Simulation summary

BiInSe2 (R3m); r2SCAN+rVV10 and r2SCAN (remark: signs depend on the cell's orientation); piezoelectric strain coefficient (d15) 52.4 pC/N; piezoelectric strain coefficient (d22) -16.7 pC/N; piezoelectric strain coefficient (d31) -11.6 pC/N; piezoelectric strain coefficient (d33) 86.8 pC/N
monoclinic S1 Se2 (C2); r2SCAN+rVV10 and r2SCAN (remark: signs depend on the cell's orientation); piezoelectric strain coefficient (d34) 11.0 pC/N; piezoelectric strain coefficient (d36) -6.1 pC/N
cubic silver vanadium sulfide Ag₃VS₄ (P4̄3m); r2SCAN+rVV10 and r2SCAN (remark: signs depend on the cell's orientation); piezoelectric strain coefficient (d14) -12.1 pC/N
Ag2BeSnS4 (I-4); r²SCAN (remark: signs depend on the cell's orientation); piezoelectric strain coefficient (d14) 15.1 pC/N; piezoelectric strain coefficient (d15) -0.4 pC/N; piezoelectric strain coefficient (d31) 2.2 pC/N; piezoelectric strain coefficient (d36) 3.4 pC/N
monoclinic V₂O₅ (vanadium pentoxide) (Cc); r²SCAN (remark: signs depend on the cell's orientation); piezoelectric strain coefficient (d11) -7.0 pC/N; piezoelectric strain coefficient (d12) 4.3 pC/N; piezoelectric strain coefficient (d13) -4.8 pC/N; piezoelectric strain coefficient (d15) -15.0 pC/N; piezoelectric strain coefficient (d24) -3.9 pC/N; piezoelectric strain coefficient (d26) -5.5 pC/N
trigonal Ba3 N4 O9 Si6 (P3); r²SCAN (remark: signs depend on the cell's orientation); piezoelectric strain coefficient (d11) 0.3 pC/N; piezoelectric strain coefficient (d14) 0.2 pC/N; piezoelectric strain coefficient (d15) 4.2 pC/N; piezoelectric strain coefficient (d22) -0.1 pC/N; piezoelectric strain coefficient (d31) 0.4 pC/N; piezoelectric strain coefficient (d33) -2.2 pC/N